Computed values

YTiIr<sub>2</sub> (space group Fm-3m) by r2SCAN meta-GGA => T<sub>C</sub> 134 K, mean-field ordering temperature 166 K, asymptotic Curie temperature 166 K, magnon band width 407 meV
NbVSn<sub>4</sub> (space group I4/mcm) by r2SCAN meta-GGA => T<sub>C</sub> 651 K, mean-field ordering temperature 818 K, asymptotic Curie temperature 818 K, magnon band width 393 meV
Cs<sub>2</sub>CrBr<sub>2</sub>Cl<sub>2</sub> (space group Cmce) by r2SCAN+U+rVV10 => T<sub>C</sub> 104 K, mean-field ordering temperature 246 K, asymptotic Curie temperature 246 K, magnon band width 64 meV
Na2NiCoF6 (space group P21/c) by r2SCAN+U => T<sub>C</sub> 84 K, mean-field ordering temperature 118 K, asymptotic Curie temperature -111 K, magnon band width 31 meV, spin-wave stiffness constant D 295 meV Å², exchange stiffness parameter 1.0 pJ/m
LiNiF<sub>4</sub> (space group P2<sub>1</sub>/c) by r2SCAN+U => T<sub>C</sub> 43 K, mean-field ordering temperature 70 K, asymptotic Curie temperature 70 K, magnon band width 60 meV, spin-wave stiffness constant D 51 meV Å², exchange stiffness parameter 0.33 pJ/m
Tl<sub>2</sub>NbBr<sub>6</sub> (space group P2<sub>1</sub>/c) by r2SCAN+rVV10 => T<sub>C</sub> 19 K, mean-field ordering temperature 27 K, asymptotic Curie temperature 27 K, magnon band width 32 meV, spin-wave stiffness constant D 100 meV Å², exchange stiffness parameter 0.14 pJ/m
BaPd<sub>2</sub>O<sub>4</sub> (space group I4<sub>1</sub>/a) by r2SCAN meta-GGA => T<sub>C</sub> 250 K, mean-field ordering temperature 411 K, asymptotic Curie temperature 411 K, magnon band width 371 meV
RhPd6Ag (space group C2/m) by r2SCAN meta-GGA => T<sub>C</sub> 489 K, mean-field ordering temperature 685 K, asymptotic Curie temperature 549 K, magnon band width 923 meV
Ba<sub>4</sub>Ir<sub>2</sub>O<sub>9</sub> (space group P-3m1) by r2SCAN meta-GGA => T<sub>C</sub> 235 K, mean-field ordering temperature 544 K, asymptotic Curie temperature 544 K, magnon band width 274 meV
Hf<sub>3</sub>Fe<sub>2</sub>Pd (space group P4/mmm) by r2SCAN meta-GGA => T<sub>C</sub> 578 K, mean-field ordering temperature 726 K, asymptotic Curie temperature 726 K